PBEsol predicts that ZrPt6Cu intermetallic (P4/mmm, #123) (at 8 GPa) has a volume of 15 Å³ per atom.